DFT results

With rSCAN, we obtain for BeTe (space group F-43m) a unit cell volume of 181.0 Å³, a number of formula units Z of 4 and a volume per atom of 22.63 Å³.
Calculations on Cl<sub>8</sub>Cu<sub>2</sub>KTc (space group P-1) with r2SCAN+rVV10 yield a unit cell volume (Z = 1) of 294.1 Å³.
Calculations on Cd<sub>2</sub>HgMgSSe<sub>3</sub> (space group Pm) with LAK yield a unit cell volume of 229.5 Å³ and a number of formula units Z of 1.
Calculations on MgHgZn3Te5 (space group R3m) with PBE+D3 yield a unit cell volume (hexagonal axes) of 934.1 Å³ and a number of formula units Z of 3.
Calculations on CaO<sub>2</sub>Se (space group P-1) with optB86b-vdW yield a unit cell volume (Z = 3) of 193.8 Å³ and a volume per atom of 16.15 Å³.
With DFT (PBE), we obtain for Tm4Ni2C5 (space group Pmm2) a unit cell volume of 149.7 Å³ and a number of atoms in the cell of 11.
Calculations on Au<sub>3</sub>LaSi<sub>2</sub> (space group C2/m) with r2SCAN+rVV10 yield a unit cell volume of 467.0 Å³ and a number of formula units Z of 4.
Calculations on CTiZr (space group C2/m) with r2SCAN meta-GGA yield a unit cell volume of 182.9 Å³ and a number of formula units Z of 4.
Calculations on manganese sulfide (space group P6<sub>3</sub>/mmc) with DFT (PBE) yield a unit cell volume of 64.52 Å³, a number of atoms in the cell of 4 and a volume per atom of 16.13 Å³.
Calculations on yttrium scandate (space group R-3c) with SevenNet-l3i5 (machine-learned potential) yield a unit cell volume (hexagonal axes, Z = 6) of 384.2 Å³.
With r2SCAN meta-GGA, we obtain for AlCrMoV<sub>3</sub> (space group I4/mmm) a unit cell volume (Z = 4) of 326.8 Å³ and a volume per atom of 13.62 Å³.
With GAM, we obtain for Sc2InAl3N6 (space group P-3m1) a unit cell volume (12 atoms) of 123.5 Å³.
With DFT (PBEsol), we obtain for BaNi2As2 (space group C2/m) a unit cell volume (10 atoms) of 194.6 Å³.
Calculations on In3AlSb4 (space group Pmm2) with AM05 yield a unit cell volume of 269.1 Å³ and a number of formula units Z of 1.
With r2SCAN+rVV10, we obtain for Co<sub>6</sub>NbTi<sub>5</sub> (space group Cmmm) a unit cell volume (Z = 2) of 322.1 Å³.
Calculations on GaInP<sub>2</sub> (space group Pmc2<sub>1</sub>) with PET-OMat-S+D3(BJ) (machine-learned potential) yield a unit cell volume (8 atoms) of 182.0 Å³.
With r2SCAN meta-GGA, we obtain for CuHf<sub>5</sub>Mn<sub>4</sub> (space group P4/mmm) a unit cell volume (Z = 1) of 168.1 Å³ and a volume per atom of 16.81 Å³.
Calculations on BrI<sub>5</sub>La<sub>2</sub> (space group Amm2) with HSE06+D3(BJ) yield a unit cell volume of 572.7 Å³ and a number of atoms in the cell of 16.
Calculations on AlCoPt<sub>4</sub>Ru<sub>2</sub> (space group P4/mmm) with HISS (remark: not the ground state; doubtful) yield a unit cell volume (Z = 1) of 115.0 Å³.
Calculations on IrV<sub>3</sub>Zr<sub>2</sub> (space group P6<sub>3</sub>/mmc) with r2SCAN meta-GGA yield a unit cell volume of 198.3 Å³ and a number of formula units Z of 2.
With r2SCAN meta-GGA, we obtain for Ga<sub>3</sub>Hf<sub>2</sub>N<sub>3</sub>Ti<sub>4</sub> (space group C2/c) a unit cell volume of 651.8 Å³ and a number of formula units Z of 4.
With WC, we obtain for BaCuZn<sub>2</sub> (space group R-3m) a unit cell volume (hexagonal axes) of 271.5 Å³ and a number of atoms in the cell of 12.
Calculations on CaHfSe<sub>6</sub>Y<sub>2</sub> (space group C2/m) with r2SCAN meta-GGA yield a unit cell volume (20 atoms) of 572.6 Å³.
With DFT (PBEsol), we obtain for MgCr5O8 (space group F-43m) a unit cell volume of 582.0 Å³ and a number of atoms in the cell of 56.
Calculations on BiScO4 (space group C2/c) with r2SCAN meta-GGA yield a unit cell volume of 287.5 Å³ and a number of formula units Z of 4.
With PET-MAD-S 1.6 (machine-learned potential), we obtain for Ga<sub>3</sub>PdSr<sub>2</sub> (space group P-6m2) a unit cell volume (Z = 1) of 150.5 Å³.
Calculations on F<sub>12</sub>P<sub>2</sub>Se<sub>3</sub>Tl<sub>2</sub> (space group P-1) with r2SCAN+rVV10 yield a unit cell volume of 660.8 Å³ and a number of formula units Z of 2.
With DFT (PBE), we obtain for Mo<sub>2</sub>NbTi (space group Imm2) a unit cell volume of 131.5 Å³ and a number of atoms in the cell of 8.
Calculations on Al<sub>2</sub>InN<sub>3</sub> (space group Imm2) with GAM yield a unit cell volume (Z = 2) of 147.2 Å³.
Calculations on N<sub>6</sub>Nb<sub>5</sub>V (space group P-6m2) with DFT (PBE) yield a unit cell volume (12 atoms) of 124.7 Å³.
With DFT (PBEsol), we obtain for CdHg<sub>3</sub>S<sub>5</sub>Zn (space group R3m) a unit cell volume (hexagonal axes, 30 atoms) of 718.4 Å³ and a volume per atom of 23.95 Å³.
Calculations on CaGe<sub>3</sub> (space group R-3m) with r2SCAN+rVV10 yield a unit cell volume (hexagonal axes, Z = 6) of 548.2 Å³.